Computed values

The F_S defect in lapieite (CuNiS₃Sb) (at (0.21, 0.13, 0.91), Wyckoff 4a) was studied in HSE06 hybrid DFT, where its transition level above valence band (+1/0) equals 0.41 eV and its transition level below conduction band (+1/0) equals 1.01 eV. alpha-INTi was studied in r2SCAN+rVV10, where its bulk modulus equals 48 GPa. Within r2SCAN meta-GGA, Ge₃Si₈Sn₉ (No. 5) is found to have a volume of 26.8 Å³ per atom. Ag₂BaSSiTe₃ (No. 8) was studied in r2SCAN+rVV10, where its electron density of states mass equals 0.48 m_e, its effective density of conduction states at 300 K equals 8.2e+18 per cm³, its distance to the next conduction band equals 1.42 eV, its hole mass equals 0.43 m_e, its hole density of states mass equals 0.42 m_e and its effective density of valence states at 300 K equals 6.9e+18 per cm³. F-43m AlAs(110) on I-42d CuAlSe2(110) was studied in r2SCAN+rVV10 with dielectric-dependent hybrid r2SCAN band edges (remark: this method missed its lab check), where its conduction offset (film less substrate) equals -0.16 eV. Within HSE06 + SOC, Be₂CuGaTe₄ (No. 121) is found to have a undoped carriers of each sign (900 K) of 5.6e+15 per cm³. Within r2SCAN+rVV10 with HSE06 band edges, a ZrTe₂(0001) contact to LiI(110) (remark: this method failed a lab check: a barrier's change between two metals on one substrate) is found to have an electron barrier of 3.56 eV and a hole barrier of 1.41 eV. Experimentally, undoped O4VY (I41/amd) has a band gap of 3.8 eV. The Nb_V defect in wakefieldite (O₄VY) (1/6 substitution) was studied in OFR2, where its calculated widest gap near the Fermi level equals 3.098 eV and its calculated gap between filled and empty levels equals 3.098 eV. F-43m AlAs(110) on R-3 MnTiO3(01-12) was studied in r2SCAN+rVV10, where its work of separation equals 1.07 J/m², its shortest distance across equals 1.75 Å and its interface dipole equals 1.32 eV. amorphous B₂₁Co₁₂Fe₆₇ alloy was studied in r2SCAN meta-GGA (remark: a learned potential made the glass), where its density equals 7.49 g/cm³. Within r2SCAN meta-GGA, MnRhSb (No. 216) is found to have a shear modulus of 36.5 GPa, a Young's modulus of 99.5 GPa, a Poisson ratio of 0.36, a density of 8.18 g/cm³, a hydrostatic bulk modulus of 121 GPa and a universal anisotropy index of 0.07. Within r2SCAN meta-GGA, Mg9Si5 (P63/m) (at 300 K) is found to have a lattice thermal conductivity of 2.5 W/(m K), an isotopically pure lattice thermal conductivity of 2.6 W/(m K), a lattice thermal conductivity in 100 nm grains of 2.0 W/(m K), a lattice thermal diffusivity of 1.3 mm²/s, an isochoric heat capacity of 1.94 MJ/(m³ K) and a heat capacity weighted anharmonic linewidth percent of frequency of 2.9. PtSn₂(110) on top of ScPdSb(110) was studied in r2SCAN+rVV10 (remark: this method failed a lab check: work of separation), where its work of separation equals 2.04 J/m². Within HSE06 hybrid DFT, Pb₃SeSn₂Te₄ (No. 160) is found to have a calculated band gap of 0.49 eV. O₁₂Ti₃W₂ (No. 60) was studied in r2SCAN meta-GGA, where its bulk over shear modulus equals 1.95, its longitudinal sound speed equals 4.98 km/s, its transverse sound speed equals 2.75 km/s, its mean sound speed equals 3.06 km/s, its Debye temperature equals 359 K and its minimum lattice thermal conductivity equals 0.90 W/(m K). Within r2SCAN meta-GGA, Ge₆Mn₇Y₄ (No. 229) (remark: metallic, and in good metals electrons carry most of the heat) is found to have a bulk over shear modulus of 1.39, a longitudinal sound speed of 5.05 km/s, a transverse sound speed of 3.06 km/s, a mean sound speed of 3.38 km/s, a Debye temperature of 382 K and a minimum lattice thermal conductivity of 0.90 W/(m K). The dilute limit of Cu doping in Co₄Pt₅ (No. 139) was studied in r2SCAN meta-GGA (remark: it replaces Co), where its heat of solution at saturation equals 0.10 eV and its change of volume equals 2.6 Å³ per solute atom. CdCsPuS₃ (No. 63) was studied in HSE06 hybrid DFT, where its calculated least direct gap equals 2.68 eV. Within r2SCAN+rVV10, a 2D slab of AlGeTe₃ (No. 36) (1 ML) is found to have a cleavage energy of 0.27 J/m². CInY₂ (No. 166) was studied in r2SCAN meta-GGA, where its electrons per atom (filled shells, Y 4d) equals 1.8, its electrons per atom (filled shells, In 5s) equals 1.3, its band centre from the Fermi level (filled shells, In 5s) equals -4.83 eV, its electrons per atom (filled shells, In 5p) equals 2.1, its band centre from the Fermi level (filled shells, In 5p) equals -1.41 eV and its electrons per atom (filled shells, C 2p) equals 3.4. K₃NpS₆V₂ (No. 12) was studied in r2SCAN meta-GGA, where its states at Fermi level with spin-orbit coupling equals 0.57 per eV per atom. Within r2SCAN meta-GGA, HfRuPtZn (F-43m) (remark: metallic, and in good metals electrons carry most of the heat) is found to have an electronic thermal conductivity by Wiedemann Franz at 300 K of 77 W/(m K), a bulk over shear modulus of 2.35, a longitudinal sound speed of 4.73 km/s, a transverse sound speed of 2.47 km/s, a mean sound speed of 2.76 km/s, a Debye temperature of 329 K and a minimum lattice thermal conductivity of 0.87 W/(m K). AsPdSe (No. 14) was studied in r2SCAN meta-GGA, where its mean interband ε2 from 800 to 2500 nm equals 28. Cd₂Pb (No. 225) (at the lattice parameters of Mg₂Pb) was studied in vdW-DF-cx (remark: without LO-TO splitting), where its top optical phonon equals 107 cm⁻¹. Within r2SCAN meta-GGA, La6AuZn (I4/mmm) is found to have a mean Bader charge (La) of 0.49 e, a mean Bader charge (Au) of -1.76 e and a mean Bader charge (Zn) of -1.19 e. amorphous Ta52Si33Nb15 oxide was studied in r2SCAN+rVV10 (remark: a learned potential made the glass), where its harmonic heat capacity (100 K) equals 0.154 J/(g K), its harmonic heat capacity (150 K) equals 0.229 J/(g K), its harmonic heat capacity (200 K) equals 0.288 J/(g K), its harmonic heat capacity (250 K) equals 0.335 J/(g K), its harmonic heat capacity (300 K) equals 0.372 J/(g K) and its harmonic heat capacity (400 K) equals 0.424 J/(g K). Within r2SCAN meta-GGA, RhPtCuSn (F-43m) is found to have an electrons per atom (filled shells, Sn 5s) of 1.3, a band centre from the Fermi level (filled shells, Sn 5s) of -9.05 eV, an electrons per atom (filled shells, Sn 5p) of 2.7 and a band centre from the Fermi level (filled shells, Sn 5p) of -4.86 eV. Within r2SCAN+U+rVV10, Br₂CrO₂Sc (No. 25) is found to have an other spins edge below the valence band top of 0.49 eV and an other spins edge above the conduction band bottom of 1.25 eV. Within r2SCAN meta-GGA, AgCuSc2O4 (P-6m2) (at 600 K) is found to have a lattice thermal conductivity of 8.7 W/(m K), an isotopically pure lattice thermal conductivity of 8.7 W/(m K), a lattice thermal conductivity in 100 nm grains of 6.5 W/(m K), a lattice thermal diffusivity of 3.0 mm²/s, an isochoric heat capacity of 2.93 MJ/(m³ K) and a heat capacity weighted anharmonic linewidth percent of frequency of 5.8. AlGa3S4 (C2) was studied in DFT (PBEsol), where its calculated smallest direct gap equals 1.528 eV. Within r2SCAN meta-GGA, MnSiV₆ (No. 200) is found to have an energy of formation of -0.29 eV per atom. Within GW (G0W0@r2SCAN), MgAlO(PO4) (P21/c) is found to have a calculated least direct gap of 8.92 eV, a quasiparticle weight at valence top of 0.82 and a quasiparticle weight at conduction bottom of 0.88.